Simulation summary

DFT-PBE predicts that D022 TaAl3 (space group I4/mmm) has a unit cell volume of 127.6 Å³, a number of atoms in the cell of 8 and a volume per atom of 15.94 Å³.

mBEEF predicts that PdK2F3Cl (space group Amm2) has a volume of the unit cell (14 atoms) of 286.5 Å³.

DFT (r2SCAN) gives ZrTaC (space group Pmmn) a volume of the unit cell of 93.66 Å³, a number of formula units Z of 2 and a volume per atom of 15.61 Å³.

DFT (r2SCAN) predicts that Sr3GeSe4 (space group Pm-3m) has a volume of the unit cell of 233.1 Å³ and a number of formula units Z of 1.

HISS predicts that Rb2I3BrF2 (space group I4mm) has a unit cell volume of 554.0 Å³ and a number of atoms in the cell of 16.

Stillinger-Weber (force field) gives HgS (space group P3m1) a cell volume of 1005 Å³ and a number of atoms in the cell of 40.

MACE-MPA-0 (machine-learned potential) predicts that GaAl3Zn4As4O4 (space group P1) has a volume of the unit cell of 270.8 Å³ and a number of formula units Z of 1.

PBE+D3(BJ) gives InB2As3 (space group P-6m2) a conventional cell volume (Z = 2) of 219.0 Å³ and a volume per atom of 18.25 Å³.